DFT results

According to PET-MAD-S 1.6 (machine-learned potential), CaHfO3 (R-3c, #167) has a conventional cell volume (hexagonal axes) of 386.9 Å³, a number of atoms in the cell of 30 and a volume per atom of 12.90 Å³.

At the LAK level, Pb3SnS4 (C2/m, #12) shows a conventional cell volume (16 atoms) of 442.4 Å³ and a volume per atom of 27.65 Å³.

At the rigid-ion Morse (force field) level, GeSiO4 (P63mc, #186) shows a conventional cell volume (12 atoms) of 226.3 Å³.

At the HSE06 hybrid DFT level, Tl2SnSTe2 (P3m1, #156) shows a conventional cell volume of 183.1 Å³ and a number of formula units Z of 1.

At the optB88-vdW level, Pb3S2Se (P-3m1, #164) shows a conventional cell volume (Z = 1) of 166.3 Å³.

At the r2SCAN+rVV10 level, Cu13Ti5Se16 (Pmm2, #25) shows a conventional cell volume of 697.0 Å³, a number of atoms in the cell of 34 and a volume per atom of 20.50 Å³.

At the r2SCAN meta-GGA level, Cu5C2S (I4/mmm) shows a conventional cell volume of 409.3 Å³ and a number of formula units Z of 4.

According to r2SCANh, argyrodite-type Ag8SiS6 (Pna21, #33) has a conventional cell volume (Z = 4) of 1193 Å³.

According to r2SCAN meta-GGA, SrLaAlO4 (P212121, #19) has a conventional cell volume (28 atoms) of 401.5 Å³ and a volume per atom of 14.34 Å³.

At the r2SCAN meta-GGA level, Ba2IrPtO6 (P-3m1, #164) shows a conventional cell volume of 153.1 Å³, a number of atoms in the cell of 10 and a volume per atom of 15.31 Å³.

At the DFT-LDA level, BaAu3Ga2 (P6/mmm) shows a conventional cell volume (6 atoms) of 122.9 Å³.

According to r2SCAN meta-GGA, MoVC (P21/m) has a conventional cell volume of 69.94 Å³ and a number of formula units Z of 2.

According to r2SCANh, Zn16Nb7SbN24 (Pm, #6) has a conventional cell volume (48 atoms) of 602.9 Å³.

According to DFT (PBEsol), Ca3RhSn3 (C2/m, #12) has a conventional cell volume of 728.5 Å³ and a number of formula units Z of 4.

According to HSE06 hybrid DFT, Ba2TaO3N (Immm, #71) has a conventional cell volume of 225.7 Å³ and a number of atoms in the cell of 14.

At the r2SCAN meta-GGA level, Ca2Rh3In (P63/mmc, #194) shows a conventional cell volume of 229.4 Å³ and a number of formula units Z of 2.